Computed values

CeHfN2 in R-3m
functional: DFT-r2SCAN
remark: the magnetic order is undecided
maximum magnetic moment on an individual atom: 0.29 μB
μ0M: 0.00 T
absolute value of the spin polarization at EF: 0.0 %
energetic preference for ferromagnetism over the lowest-lying alternative ordering: -3 meV per magnetic atom

K2Fe6O11 in P1
functional: DFT-r2SCAN
maximum magnetic moment on an individual atom: 3.61 μB
μ0M: 0.03 T
absolute value of the spin polarization at EF: 13 %
energetic preference for ferromagnetism over the lowest-lying alternative ordering: -334 meV per magnetic atom

CrSeCl in Pmmn
functional: r2SCAN+rVV10
remark: the magnetic order is undecided
maximum magnetic moment on an individual atom: 2.82 μB
μ0M: 0.54 T
energetic preference for ferromagnetism over the lowest-lying alternative ordering: 0.0 meV per magnetic atom

WNiIr2 in P4/mmm
functional: DFT-r2SCAN
maximum magnetic moment on an individual atom: 0.24 μB
μ0M: 0.08 T
absolute value of the spin polarization at EF: 25 %
energetic preference for ferromagnetism over the lowest-lying alternative ordering: 2 meV per magnetic atom